DFT results

r²SCAN run on CrB-type PrNi finished: proportion of the positive part of the thermal expansion coefficient α at 300 K cancelled by phonons with Grüneisen parameter γ < 0, from the r2SCAN functional = 1 %, mean linear thermal expansion coefficient at 300 K within the full quasi-harmonic approximation (r2SCAN) = 15.8 ×10⁻⁶ K⁻¹
r²SCAN run on monoclinic Nd4Zn12PbSnGe4 [Pm] finished: proportion of the positive part of the thermal expansion coefficient α at 300 K cancelled by phonons with Grüneisen parameter γ < 0, from the r2SCAN functional = 0.00 %, mean linear thermal expansion coefficient at 300 K within the full quasi-harmonic approximation (r2SCAN) = 23.0 ×10⁻⁶ K⁻¹, tensile modulus × squared mean CLTE (300 K, r2SCAN) = 42.0 J/(m³ K²)
r²SCAN run on cubic Ta6Cu8Be15 [Fm-3m] finished: proportion of the positive part of the thermal expansion coefficient α at 300 K cancelled by phonons with Grüneisen parameter γ < 0, from the r2SCAN functional = 0.00 %, mean linear thermal expansion coefficient at 300 K within the full quasi-harmonic approximation (r2SCAN) = 9.3 ×10⁻⁶ K⁻¹, estimated high-T (∂P/∂T)_V from r2SCAN = 5.86 MPa/K
r²SCAN run on cubic Zr3Ni6Al2 [Im-3m] finished: proportion of the positive part of the thermal expansion coefficient α at 300 K cancelled by phonons with Grüneisen parameter γ < 0, from the r2SCAN functional = 0.00 %, mean linear thermal expansion coefficient at 300 K within the full quasi-harmonic approximation (r2SCAN) = 11.1 ×10⁻⁶ K⁻¹, mean linear CTE mismatch with 21 × 10⁻⁶/K at 300 K (r2SCAN) = 10.5 ×10⁻⁶ K⁻¹